Calculations on FeP in Cmcm with PET-MAD-S 1.6 (machine-learned potential) yield a cell volume V of 87.91 Å³, a number of formula units Z of 4 and a volume per atom of 10.99 Å³.
With MACE-MPA-0 (machine-learned potential), we obtain for Au5PbGe in P4/mmm a volume of the conventional unit cell of 144.2 Å³ and a number of formula units Z of 1.
Calculations on rhombohedral Cs3Ag3As2 in R-3m with DFT (r2SCAN) yield a unit-cell volume (hexagonal axes) of 801.1 Å³ and a number of formula units Z of 3.
With DFT-PBEsol, we obtain for Ca2Sn3Al in P1 a cell volume V (Z = 1) of 156.0 Å³.
With PBE+D3(BJ), we obtain for rhombohedral Al2SeS in R3m a conventional cell volume (hexagonal axes, 24 atoms) of 549.3 Å³.
Calculations on Ruddlesden-Popper Ba2ZrS4 with DFT (LDA) yield a unit cell volume (14 atoms) of 370.9 Å³.
With PET-OMAD-S (machine-learned potential), we obtain for In3GaAlSb5 in R3m a unit-cell volume (hexagonal axes) of 967.1 Å³ and a number of atoms in the cell of 30.
Calculations on In3AlN2Sb2 in Pmm2 with PET-OMAD-S (machine-learned potential) yield a conventional cell volume of 175.5 Å³, a number of formula units Z of 1 and a volume per atom of 21.93 Å³.
Calculations on KLi5H4At2 in C222 with hybrid DFT (HSE06) yield a cell volume V of 414.5 Å³, a number of formula units Z of 2 and a volume per atom of 17.27 Å³.
Calculations on hexagonal ZrWB4 in P-6m2 with PET-OMat-S (machine-learned potential) yield a conventional cell volume (Z = 2) of 121.3 Å³.
Calculations on trigonal TiSi3C4 in P3m1 with GFN1-xTB (tight binding) yield a unit cell volume of 90.46 Å³, a number of atoms in the cell of 8 and a volume per atom of 11.31 Å³.
With r2SCAN+rVV10, we obtain for monoclinic WMoO6 in P2_1/c a cell volume V of 391.7 Å³, a number of formula units Z of 4 and a volume per atom of 12.24 Å³.
With SG4, we obtain for CaMgZn2Cd in I-4m2 a unit cell volume of 213.6 Å³ and a number of atoms in the cell of 10.
With MACE-MPA-0 (machine-learned potential), we obtain for rhombohedral BaAuZn2 in R-3m a unit cell volume (hexagonal axes, 12 atoms) of 311.7 Å³.
Calculations on tetragonal Ba2MnZn2As2O2 in I4/mmm with r2SCAN+rVV10 yield a unit cell volume (Z = 2) of 341.6 Å³.
Calculations on scheelite SrWO4 in I4_1/a with DFT (r2SCAN) yield a unit cell volume (24 atoms) of 352.1 Å³.
Calculations on cubic LiZrIrSi in F-43m with DFT (LDA) yield a unit cell volume of 229.1 Å³ and a number of formula units Z of 4.
Calculations on C1b MnPtSb with DFT-PBE yield a volume of the unit cell of 242.0 Å³ and a number of formula units Z of 4.
Calculations on trigonal Mg3Al6Mo4Se6S14 in P3 with r2SCAN+rVV10 yield a conventional cell volume (Z = 1) of 694.0 Å³.
With DFT-PBEsol, we obtain for rhombohedral MgCdTe2 in R3m a volume of the conventional unit cell (hexagonal axes) of 403.0 Å³ and a number of atoms in the cell of 12.
With DFT (r2SCAN), we obtain for rhombohedral KPt2Se3 in R-3m a unit cell volume (hexagonal axes) of 926.6 Å³, a number of atoms in the cell of 36 and a volume per atom of 25.74 Å³.
Calculations on CoGeTeO6 in Cmm2 with r2SCAN+U yield a conventional cell volume (Z = 16) of 1499 Å³.
With DFT-PBEsol, we obtain for tetragonal SrCuGaN in P4/nmm a volume of the unit cell of 134.5 Å³ and a number of atoms in the cell of 8.
With DFT (r2SCAN), we obtain for tetragonal Al4GeAs2Se in P-42m a conventional cell volume (Z = 1) of 186.5 Å³.